First-principles data

1. Ni7In3 (space group C2/m): r²SCAN maximum ρλ over the transport axes 29.5 ×10⁻¹⁶ Ω m²
2. MgAg2SiSe4 (space group I-42m): r²SCAN E_form -0.60 eV per atom
3. ScRuIrSi (space group F-43m): r²SCAN C11 426 GPa, C12 133 GPa, C44 102 GPa
4. Li2AlIrO4 (space group P2/m), +2% biaxial strain in the (100) plane, other dimensions held: PBEsol lowest Γ-point phonon frequency excluding acoustic modes (imaginary reported as negative) 99.64 1/cm, direction-averaged optical dielectric constant 4.593, static refractive index n(0) averaged over directions 2.143
5. Mg5PdIn4 (space group P4/mmm): r²SCAN maximum ρλ over the transport axes 13.0 ×10⁻¹⁶ Ω m²
6. ErAlTeO6 (space group P-31c): r²SCAN energy separation between the two highest valence bands 0.00 eV
7. Rb6Au4F (space group P4/mnc): r²SCAN E_form -0.76 eV per atom
8. BaNi2Zn9 (space group I4_1/amd): r²SCAN perceptual lightness L* 82, redness (a*) -1, yellowness (b*) 1, chroma C* 1
9. TiV2C2 (space group Immm): r²SCAN average DOS within approximately ±0.2 eV of the Fermi level 0.379 states/eV per atom
10. marcasite-type ruthenium ditelluride (space group Pnnm), tellurium-site oxygen: r2SCAN with HSE06 band edges (remark: further charges may be stable) (2-/0) level relative to the valence band maximum 0.97 eV, (2-/0) level's depth below the conduction band minimum 0.11 eV
11. ScHfAu6 (space group C2/m): r²SCAN reflectance at 450 nm 40 %, reflectance at 550 nm 44 %, reflectance at 633 nm 54 %, reflectance at 650 nm 56 %
12. Ca4AsPO (space group I4mm): r²SCAN mean polar LO phonon energy 35 meV
13. La5Al3Ti3O18 (space group C2/m): HSE06 calculated band gap 4.85 eV
14. ZrPtPdZn (space group F-43m): HSE06 lowest Γ-point phonon frequency excluding acoustic modes (imaginary reported as negative) 82.44 1/cm
15. Ta2RhAl3 (space group P63/mmc): r²SCAN E_form -0.63 eV per atom
16. Y2ScTe4 (space group C2/m): r²SCAN ρ_calc 5.39 g cm⁻³, decomposition energy (negative if stable) 22 meV atom⁻¹, cohesive energy per atom 4.64 eV per atom, D(E_F) 0.19 per eV per atom
17. schiavinatoite (NbBO4): an optimally tuned hybrid (PBE-based) tuned short-range exact-exchange mixing parameter 24.6 %, spread of the Wannier function used for tuning 1.05 Å²
18. Y4CuO7 (space group C2/m): r²SCAN pressure dependence ∂ν_i/∂P of the highest-frequency vibration 7.1 cm-1/GPa, mode Grüneisen parameter γ of the highest optical phonon 1.55, minimum mode Grüneisen parameter for frequencies at or above 50 cm-1 0.53, modulus of volume elasticity 133 GPa
19. SrLu2F8 (space group C2/m): r²SCAN Lu 5d PDOS per atom integrated over occupied states 0.9, occupied Lu 5d band center relative to the valence band maximum -3.05 eV, Lu 4f PDOS per atom integrated over occupied states 14, occupied Lu 4f band center relative to the valence band maximum -0.45 eV, F 2p PDOS per atom integrated over occupied states 5.6, occupied F 2p band center relative to the valence band maximum -2.17 eV
20. Ca3ZnO4 (space group Cmmm): PBEsol (remark: doubtful) directionally averaged hole effective mass (harmonic mean) 0.975 m_e
21. TiPoO4 (space group Cmc2_1): r2SCANh high-frequency dielectric constant 5.67, lowest zone-center optical phonon frequency 57 1/cm, highest phonon frequency at Γ with the non-analytical term correction 907 1/cm
22. Zn7P10 (space group Fdd2): r2SCAN + spin-orbit coupling undoped thermopower at 900 K with ∇T along c -727 uV/K
23. Tl6CdI2Br6 (space group Fm-3m): r2SCAN+rVV10 energy above hull (E_hull) 73 meV atom⁻¹, cohesive energy per atom 2.66 eV per atom, ρ_calc 5.78 g cm⁻³, SOC-corrected formation energy -0.780 eV per atom
24. ZrCuAs2 (space group I4/mmm): r²SCAN plasma frequency 4.72 eV, root-mean-square Fermi velocity 6.82 ×10⁵ m/s, λ × ρ_0 16.4 ×10⁻¹⁶ Ω m², min. plasma freq. 2.82 eV, largest intraband plasma frequency 5.43 eV, product of resistivity and electron mean free path along the most favourable axis 12.7 ×10⁻¹⁶ Ω m²
25. HgZn3S4 (space group Pmn21), (110) surface, ending in HgS over ZnS: r²SCAN specific surface energy 0.40 J/m²
26. Cu2Cd3P10 (space group R3m): r²SCAN net magnetic moment μ 0.00 μB/atom
27. junitoite (CaZn2Si2O7·H2O): r²SCAN highest linear electro-optical (Pockels) coefficient 0.70 pm/V, (n³r)_max 3.35 pm/V, maximum n³r/ε with ε along the applied field 0.49 pm/V
28. Nb3As (space group P42/n): r²SCAN E_form -0.51 eV per atom
29. InGa4AsSb4 (11-20) surface (space group R3m), 8.6 Å thick film: PET-OMat-S (machine-learned potential) specific surface energy 0.38 J/m²
30. Y2MnIr3 (space group R-3m): r²SCAN plasma frequency 3.53 eV, root-mean-square Fermi velocity 4.03 ×10⁵ m/s, λ × ρ_0 16.9 ×10⁻¹⁶ Ω m², min. plasma freq. 3.45 eV, largest intraband plasma frequency 3.66 eV, product of resistivity and electron mean free path along the most favourable axis 15.6 ×10⁻¹⁶ Ω m²
31. V3Ir5 (space group Amm2): r²SCAN normalized volume derivative of the magnetic moment, (V/M)(dM/dV) 2.81, incompressibility K 311 GPa
32. Ca3Ag2Si4 (space group C2/m): r²SCAN 3d-projected local density of states at the Fermi level per eV per calcium atom 0.39, 4d-projected local density of states at the Fermi level per eV per silver atom 0.064, 3p-projected local density of states at the Fermi level per eV per silicon atom 0.41